| compound | symmetry | case | theory | result |
|---|---|---|---|---|
| Mg₂K₂O₃ | No. 14 | - | r²SCAN shifted to the HSE06 gap | E_onset (direct absorption, α = 1/μm) 4.91 eV; calculated absorption onset relative to the band gap 0.29 eV; E_onset (direct absorption, α = 10/μm) 5.69 eV; absorption coefficient at 589 nm from direct transitions 0.00 per μm; theoretical maximum power conversion efficiency of a 0.5 μm thick solar cell from direct absorption 0.0 % |
| Al₅Co₆Mn | No. 65 | - | r2SCAN | crystal density 6.58 g/cm³; energy above the convex hull of competing phases 16 meV per atom; cohesive energy (E_coh) 4.59 eV atom⁻¹; DOS at E_F 0.37 per eV per atom |
| rubidium hexaiodoplatinate(IV) (Rb₂PtI₆) | No. 225 | (1 1 0) facet, terminated by 2 I, with Rb₂PtI₂ beneath | r²SCAN+rVV10 | I surface-atom displacement along the outward normal, referenced to the slab center -0.06 Å |
| Ag₂Mn₂FeP₃O₁₂ | No. 5 | - | r²SCAN+U | elastic stiffness C44 39.9 GPa; elastic stiffness C55 53.8 GPa; elastic stiffness C66 31.4 GPa; elastic stiffness C15 14.8 GPa; elastic stiffness C25 7.9 GPa; elastic stiffness C35 -1.7 GPa |